Calculations on Ag2ZnSnS4 (001)/WSe2 (0001) with r2SCAN+rVV10 yield a work of separation of 0.37 J m⁻², a shortest distance across the interface of 2.77 Å and an interfacial dipole of 0.46 eV.